DFT results

According to r²SCAN+D3, Li3VO4 (Pmn21) has a cell volume V of 164.0 Å³ and a number of formula units Z of 2.
According to GGA-PBEsol, MgZr2N3 (C2/m) has a cell volume V (24 atoms) of 274.1 Å³.
At the r²SCAN level, tetragonal Zr3Te (I-4) shows a unit-cell volume (32 atoms) of 735.0 Å³ and a volume per atom of 22.97 Å³.
According to GGA-PBEsol, Hg3SSeTe (Imm2) has a cell volume V (12 atoms) of 353.0 Å³ and a volume per atom of 29.42 Å³.
At the r²SCAN+rVV10 level, monoclinic V4MnTe4 (Cm) shows a volume of the unit cell of 397.1 Å³ and a number of formula units Z of 2.
At the GGA-PBEsol level, hexagonal Ir6WTa (P-6m2) shows a cell volume (Z = 1) of 115.7 Å³.
At the LDA level, trigonal TlCaO6I (P312) shows a unit cell volume (Z = 1) of 126.6 Å³.
According to r²SCAN, trigonal trisilver arsenate (P-3m1) has a volume of the unit cell (Z = 2) of 235.2 Å³.
According to HSE, trigonal Mg2Ag2Sr3P4 (P-3m1) has a unit cell volume of 257.1 Å³ and a number of formula units Z of 1.
According to GGA-PBEsol, monoclinic Rb2O6IBr (Cm) has a volume of the conventional unit cell of 355.3 Å³ and a number of atoms in the cell of 20.
At the vdW-DF2 level, IrNiSi2 (Pmm2) shows a volume of the unit cell of 55.75 Å³ and a number of formula units Z of 1.
According to r²SCAN, monoclinic RuNaO2 (C2/m) has a unit cell volume (8 atoms) of 86.08 Å³.
At the r²SCAN level, cubic InCoSc2 (Fm-3m) shows a unit cell volume (Z = 4) of 310.7 Å³.
According to r²SCAN, Si5Ge4Sn (Imm2) has a unit cell volume (20 atoms) of 448.5 Å³ and a volume per atom of 22.43 Å³.
According to TM, tetragonal Cu2BaO2 (I41/amd) has a unit cell volume of 321.9 Å³, a number of formula units Z of 4 and a volume per atom of 16.10 Å³.
At the GGA-PBEsol level, tetragonal BiSn2Ag12Sb (I4/mmm) shows a cell volume (Z = 2) of 595.8 Å³.
According to GGA-PBEsol, Ca2La4Sn2PN (I4/mmm) has a unit cell volume of 562.6 Å³ and a number of formula units Z of 2.
At the GGA-PBEsol level, monoclinic RhLaSi2 (P21/m) shows a cell volume V of 149.3 Å³ and a number of formula units Z of 2.
According to PET-MAD-S 1.6 (machine-learned potential), trigonal PbRaTeO6 (P312) has a unit cell volume (Z = 1) of 155.1 Å³.
According to r²SCAN, orthorhombic Mn6YbGe6 (Amm2) has a volume of the unit cell of 404.6 Å³, a number of atoms in the cell of 26 and a volume per atom of 15.56 Å³.
At the HISS level, tetragonal AlPd2Pt (I4/mcm) shows a unit-cell volume (16 atoms) of 231.1 Å³ and a volume per atom of 14.44 Å³.
At the MACE-MPA-0 (machine-learned potential) level, cubic BiCeBaNaO6 (F-43m) shows a unit cell volume of 654.8 Å³ and a number of atoms in the cell of 40.
According to r²SCAN, AgPb2ClBr4 (C2/m) has a cell volume of 452.7 Å³ and a number of atoms in the cell of 16.
According to PET-OMAD-S (machine-learned potential), cubic Sn3Co2Si (Pn-3m) has a cell volume of 209.1 Å³ and a number of atoms in the cell of 12.
At the optB88-vdW level, cubic SnZrBa2O6 (Fm-3m) (remark: doubtful) shows a unit cell volume of 590.5 Å³ and a number of atoms in the cell of 40.
According to TM, tetragonal RbP3 (I4/mcm) has a unit cell volume (16 atoms) of 507.3 Å³.
At the r²SCAN+rVV10 level, orthorhombic Bi2Zr (Pnnm) shows a unit cell volume of 644.4 Å³ and a number of formula units Z of 8.
At the GGA-PBEsol level, monoclinic Pd2Mg3Ca2 (C2/m) shows a cell volume V (14 atoms) of 311.6 Å³.
According to PET-OMat-S (machine-learned potential), orthorhombic TiZr2NbN4 (Pmm2) has a unit cell volume (Z = 1) of 90.17 Å³ and a volume per atom of 11.27 Å³.
According to r²SCAN+rVV10, brucite (MDH) has a cell volume V (5 atoms) of 39.25 Å³ and a volume per atom of 7.850 Å³.
At the r²SCAN level, LaFeNiSi2 (I-4m2) shows a unit-cell volume (Z = 2) of 166.6 Å³.
At the GGA-PBEsol level, monoclinic Tl2KRbBr3Cl (Pm) shows a volume of the unit cell of 284.3 Å³, a number of formula units Z of 1 and a volume per atom of 35.53 Å³.